Calculated properties

formula & space group & system & functional & remark & result \\
\hline
SnMnAg2Cl6 & R-3, #148 & - & r²SCAN+U+rVV10 shifted to the HSE06 gap & - & refractive index at 589 nm (E ⊥ c) 2.09; refractive index for 589 nm light polarised parallel to the c-axis 2.11 \\
GaPoBr & Pnnm & - & r²SCAN+rVV10 & - & average partial charge on gallium by Bader partitioning 0.70 e; average partial charge on polonium by Bader partitioning -0.13 e; average partial charge on bromine by Bader partitioning -0.57 e \\
Bi4Eu3Li4 & Immm, #71 & - & r²SCAN+rVV10 & - & V/N 25.9 Å³ per atom \\
rutile HfO2 & - & point defect O_i & r²SCAN with HSE06 band edges & - & transition level (2-/0) above Ev 2.13 eV; transition level (2-/0) below Ec 3.51 eV \\
Tb2BaS4 & Pnma, #62 & point defect Dy_Tb, site 4c at 0.08 0.25 0.9, in the growth that favours it most & r²SCAN+rVV10 with HSE06 band edges & - & defect formation energy with EF halfway between the VBM and CBM 0.01 eV \\
FeWP8 & P-31c, #163 & - & r²SCAN & - & B0 160 GPa \\
SnInHf4C2 & P-6m2, #187 & - & r²SCAN & - & minimum Hf–C interatomic distance 2.27 Å; minimum Hf–Sn interatomic distance 3.07 Å; minimum Hf–In interatomic distance 3.12 Å \\
BaRhAl6 & P4/mmm & neutral Rh-on-Al antisite (next to 5 Al), 32-atom cell, from the pure elements & HSE & doubtful: it includes the strain energy of another functional's geometry & E_form -0.71 eV \\
BeAs2 & P21/c, #14 & - & r²SCAN & - & single-crystal elastic constant C44 42.2 GPa; single-crystal elastic constant C55 59.5 GPa; single-crystal elastic constant C66 56.7 GPa; single-crystal elastic constant C15 -6.4 GPa; single-crystal elastic constant C25 5.7 GPa; single-crystal elastic constant C35 0.3 GPa \\
Ba(OH)I & Pnma & N on O's site, in the growth that favours it most & r²SCAN+rVV10 with HSE06 band edges & - & defect formation energy with EF halfway between the VBM and CBM 3.23 eV \\
Fe2Sc4SiGe3 & Cm & - & MACE-MPA-0 (machine-learned potential) & - & B0 91 GPa \\
PdGeSeS2 & C2/m & at 600 K & r²SCAN+rVV10 & - & median mean free path of heat-carrying phonons 23 nm; median group velocity vg of the heat carriers 2.3 km/s; median phonon scattering time for heat-carrying modes 8.2 ps \\
ErB2C2 & P4/mbm, #127 & - & r²SCAN + SOC & The undoped crystal's own electrons and holes change the coefficient by 10 μV/K or more up to 10²¹ per cm³ at 300 K, up to 10²¹ at 600 K and up to 10²¹ at 900 K, and the second set's often at heavier doping and lower temperature too. Those values, of which some even have their sign reversed, hang on the overlap, and on giving electrons and holes the same relaxation time. r2SCAN can close a real gap. In the DFT code and without spin-orbit coupling, HSE06 gives these bands no gap & thermoelectric power of the undoped crystal parallel to the a axis at room temperature -2 μV K⁻¹; thermoelectric power of the undoped crystal parallel to the a axis at 600 K -3 μV K⁻¹; thermoelectric power of the undoped crystal parallel to the a axis at 900 K -5 μV K⁻¹; undoped thermopower at room temperature with ∇T along c -14 μV K⁻¹; undoped thermopower at 600 K with ∇T along c -24 μV K⁻¹; undoped thermopower at 900 K with ∇T along c -30 μV K⁻¹ \\
VAu2 & P6/mmm & - & PBEsol+DMFT & not the ground state & largest screened d-shell local moment in the paramagnetic phase 1.707 Bohr magnetons; max. instantaneous d moment 2.574 Bohr magnetons; quasiparticle mass renormalisation 2.819 \\
AuIrSr2N & P4/mmm, #123 & - & r²SCAN & - & DOS at EF with SOC 0.37 per eV per atom \\
Sc4Os7Ge6 & Im-3m & - & r²SCAN & - & Sc-3d N(EF) per eV per Sc atom 0.48; Os-5d N(EF) per eV per Os atom 1.32; Ge-4s N(EF) per eV per Ge atom 0.019; Ge-4p N(EF) per eV per Ge atom 0.39 \\